First-principles data

| compound | symmetry | case | method | remark | result |
|---|---|---|---|---|---|
| FrGdTe4 | P4/nbm, No. 125 | - | r²SCAN+rVV10 | - | electron mass (in the ab plane) 0.53 m_e; electron mass (along c) 4.0 m_e |
| VPtGa | I4mm | - | r²SCAN+SOC | - | formation energy -0.47 eV per atom |
| Cs3KNa2I6 | C2/m, No. 12 | - | r²SCAN+rVV10 | - | energy above hull 49 meV/atom; cohesive energy 2.81 eV/atom; density 3.81 g/cm³; formation energy with spin-orbit coupling -1.611 eV/atom |
| HfZrAu4 | P4/mmm, No. 123 | - | r²SCAN | - | resistivity times mean free path along worst axis 40.4 ×10⁻¹⁶ Ω m²; spin polarisation of current 19 % |
| PbHfS3 | Pnma | - | r²SCAN | - | electron effective mass 0.75 electron masses |
| KH2SeI | Pmma, No. 51 | - | r²SCAN+rVV10 shifted to the HSE06 gap | - | onset of direct absorption at 1 per μm 4.73 eV; theoretical onset above band gap 0.08 eV; onset of direct absorption at 10 per μm 5.34 eV; direct absorption at 589 nm 0.00 per μm; efficiency of an ideal solar cell 0.5 μm thick by direct absorption 0.0 % |
| RbMnCl3 | Pm-3m | - | MS1 | - | theoretical band gap 3.76 eV |
| Mg2ScNbN4 | P2/m, No. 10 | holes | HSE06 + spin-orbit coupling | - | Seebeck coefficient at 600 K (doping 1e+18 per cm³) 641 μV/K; Seebeck coefficient at 600 K (doping 1e+19 per cm³) 444 μV/K; Seebeck coefficient at 600 K (doping 1e+20 per cm³) 264 μV/K; Seebeck coefficient at 600 K (doping 1e+21 per cm³) 123 μV/K |
| InGaTe3 | Cc, No. 9 | - | r²SCAN | - | refractive indices for light polarised (along b) 3.024; refractive indices for light polarised (at θ = 73° from z and φ = 180° from x) 3.077; refractive indices for light polarised (at θ = 17° from z and φ = 0° from x) 3.196 |
| In2Al2P3N | Pmm2, No. 25 | - | PET-OMat-S+D3(BJ) (machine-learned potential) | - | mean lattice thermal conductivity at 300 K 15.12 W/(m K); mean lattice thermal conductivity at 300 K with a single isotope of each element 15.14 W/(m K) |
| NiCo5Ge3 | P63/mcm | at 2 GPa | GGA-PBEsol | - | density of states within about 0.4 eV of the Fermi level 1.073 states/eV per atom; spin polarisation near the Fermi level -15.90 %; largest spin moment on one atom 0.475 μB |
| Rb5LiNiSi2O8 | C2/c | - | r²SCAN+U | - | rms displacement at 298 K (Ni, a) 0.102 Å; rms displacement at 298 K (Ni, b) 0.109 Å; rms displacement at 298 K (Ni, c) 0.098 Å; rms displacement at 298 K (Si, a) 0.102 Å; rms displacement at 298 K (Si, b) 0.108 Å; rms displacement at 298 K (Si, c) 0.097 Å |
| Ag5Mn2Cl12 | C2/m, No. 12 | - | HSE | - | sizes of the largest moments within atomic spheres (Mn) 4.44 μB; sizes of the largest moments within atomic spheres (Ag) 0.36 μB; sizes of the largest moments within atomic spheres (Cl) 0.13 μB |
| GdTbAg2Se4 | Cmm2, No. 35 | - | r²SCAN | - | electron effective mass 0.40 electron masses |
| LiNbN2 | I-42d, No. 122 | - | r²SCAN | - | magnetic moment 0.00 μB per atom |
| LiNi5 | R32, No. 155 | spins ferromagnetic | r²SCAN | - | magnetic moment 0.53 μB per atom |
| Ga7AlSb4As4 | P-42m, No. 111 | - | HSE | - | theoretical band gap 0.93 eV |
| Sr3Ga2Si2 | Immm, No. 71 | - | r²SCAN | - | interband ε2 (3 eV) 12; interband ε2 (5 eV) 7.2 |
| Ca2In3Sn3 | Pmmm, No. 47 | - | r²SCAN | - | reflectance (450 nm) 77 %; reflectance (550 nm) 78 %; reflectance (633 nm) 80 %; reflectance (650 nm) 80 % |
| Zr2MoAu | Fm-3m, No. 225 | - | BEEF-vdW | - | volume 19.5 Å³ per atom |
| TaRu5Al4 | P4/mmm | - | r²SCAN | - | phonon-limited resistivity at 300 K 13.4 μΩ cm |
| cubic SrZrO3 | Pm-3m, No. 221 | - | GW (G0W0@r²SCAN) | - | theoretical band gap 5.49 eV |
| Ca2MnTa2O8 | C2/c, No. 15 | - | r²SCAN+U | - | mean Bader charge (Ca) 1.58 e; mean Bader charge (Mn) 1.59 e; mean Bader charge (Ta) 2.95 e; mean Bader charge (O) -1.33 e |
| HfCoP | P21/m | - | r²SCAN | - | electrons per atom (filled shells, Hf 5d) 3.3; band centre from the Fermi level (filled shells, Hf 5d) -3.63 eV; electrons per atom (filled shells, Co 3d) 8.0; band centre from the Fermi level (filled shells, Co 3d) -2.09 eV; electrons per atom (filled shells, P 3p) 3.7; band centre from the Fermi level (filled shells, P 3p) -5.43 eV |
| BaSrPrNbO6 | P-1, No. 2 | - | r²SCAN+rVV10 | - | formation energy -3.31 eV per atom |
| NaCu2UI8 | P-1 | - | r²SCAN+U | - | largest spin moment within a sphere 2.09 μB |
| huangite (CaAl6(SO4)4(OH)12) | - | - | r²SCAN+rVV10 | - | bulk modulus 72 GPa |
| anatase TiO2 | I41/amd | Al on Ti's site next to N on O's site | HSE | Al_Ti–N_O(+6) may not be converged; the host may rearrange around Al_Ti(+1); the host may rearrange around N_O(+7); N_O(+7) may not be converged | binding energy (positive if they attract) (Fermi level at the host's own trapped hole's level) 1.52 eV |
| Y2Ni2O7 | Fd-3m, No. 227 | - | PBEsol0 | - | theoretical widest gap near the Fermi level 2.487 eV; theoretical gap between filled and empty levels 2.487 eV |
| LiNiF4 | C2/m | - | r²SCAN+U | - | quadrupole coupling size (Ni) 29.6 MHz; highest NQR line (Ni) 15.0 MHz |
| BeCd2Se3 | Cc | - | PET-OMat-S (machine-learned potential) | - | lowest optical phonon at the zone centre (negative if imaginary) 42.09 cm⁻¹ |
| Ti2FeAs | P2_1/m, No. 11 | - | r²SCAN | - | elastic constant (C44) 111 GPa; elastic constant (C55) 64.5 GPa; elastic constant (C66) 99.7 GPa; elastic constant (C15) -18.2 GPa; elastic constant (C25) 16.2 GPa; elastic constant (C35) -17.5 GPa |